First-principles data

Formula, Space group, Method, Result
rhombohedral Ba3IrMgO6, No. 167, r²SCAN shifted to the HSE06 gap, long-wavelength refractive index 2.32; high-frequency dielectric constant 5.40; long-wavelength birefringence 0.471; double refraction for 589 nm light 1.618; direct absorption edge (α = 1 μm⁻¹) 1.59 eV; calculated E_onset − E_g 0.13 eV
trigonal Br6CaInNa, No. 163, r²SCAN+rVV10 shifted to the HSE06 gap, long-wavelength refractive index 1.85; high-frequency dielectric constant 3.43; n at 589 nm 1.90; long-wavelength birefringence 0.012; double refraction for 589 nm light 0.013; V_d 24
Cd3ZnSe4, P-43m, r²SCAN+rVV10 shifted to the HSE06 gap, long-wavelength refractive index 2.49; high-frequency dielectric constant 6.20; n at 589 nm 2.72; direct absorption edge (α = 1 μm⁻¹) 1.72 eV; calculated E_onset − E_g 0.02 eV; direct absorption edge (α = 10 μm⁻¹) 3.02 eV
tetragonal Br4Cs2I2Ta, No. 139, r²SCAN+rVV10 shifted to the HSE06 gap, long-wavelength refractive index 2.08; high-frequency dielectric constant 4.31; n at 589 nm 1.96; long-wavelength birefringence 0.111; double refraction for 589 nm light 0.018; direct absorption edge (α = 1 μm⁻¹) 1.42 eV
monoclinic CoGe2O6Sr, No. 15, r²SCAN+U shifted to the HSE06 gap, long-wavelength refractive index 1.83; high-frequency dielectric constant 3.36; n at 589 nm 1.86; long-wavelength birefringence 0.045; double refraction for 589 nm light 0.047; V_d 38
LaAgGe2S6, C2/c, r²SCAN shifted to the HSE06 gap, long-wavelength refractive index 2.48; high-frequency dielectric constant 6.15; n at 589 nm 2.68; long-wavelength birefringence 0.096; double refraction for 589 nm light 0.108; direct absorption edge (α = 1 μm⁻¹) 2.69 eV
triclinic C32H32N2, No. 2, r²SCAN+rVV10 shifted to the HSE06 gap, long-wavelength refractive index 1.86; high-frequency dielectric constant 3.46; n at 589 nm 1.95; long-wavelength birefringence 0.285; double refraction for 589 nm light 0.402; V_d 11
Ba2SrCaSe4, P2/m, r²SCAN+rVV10 shifted to the HSE06 gap, long-wavelength refractive index 2.21; high-frequency dielectric constant 4.90; n at 589 nm 2.34; long-wavelength birefringence 0.008; double refraction for 589 nm light 0.014; V_d 12
triclinic Cd2O7P2, No. 2, r²SCAN shifted to the HSE06 gap, long-wavelength refractive index 1.72; high-frequency dielectric constant 2.95; n at 589 nm 1.73; long-wavelength birefringence 0.022; double refraction for 589 nm light 0.023; V_d 63
orthorhombic BaH4Mg, No. 63, r²SCAN shifted to the HSE06 gap, long-wavelength refractive index 1.98; high-frequency dielectric constant 3.92; n at 589 nm 2.05; long-wavelength birefringence 0.044; double refraction for 589 nm light 0.048; V_d 19
monoclinic K2S5Sn2, No. 15, r²SCAN+rVV10 shifted to the HSE06 gap, long-wavelength refractive index 2.32; high-frequency dielectric constant 5.39; n at 589 nm 2.50; long-wavelength birefringence 0.139; double refraction for 589 nm light 0.207; direct absorption edge (α = 1 μm⁻¹) 2.64 eV
monoclinic Cs2Cu(SeO4)2·4H2O, No. 14, r²SCAN shifted to the HSE06 gap, long-wavelength refractive index 1.54; high-frequency dielectric constant 2.38; n at 589 nm 1.55; long-wavelength birefringence 0.021; double refraction for 589 nm light 0.022; V_d 73